Simulation summary

Formula	Symmetry	System	Theory	Remark	Lattice thermal conductivity [W/m·K]	Isotopically pure lattice thermal conductivity [W/m·K]	κ$_{lat}$ (grain size 100 nm) [W/m·K]	Lattice thermal diffusivity (D$_{lat}$) [mm²/s]	C$_V$ [MJ/(m³ K)]	Heat-capacity-weighted anharmonic phonon linewidth as a percentage of frequency
CaMn8S16	P-3m1	at 300 K	r2SCAN+rVV10	metallic, and in good metals electrons carry most of the heat; the lattice part leaves out scattering by electrons, so may be too high	6.8	7.0	4.9	3.5	1.93	1.0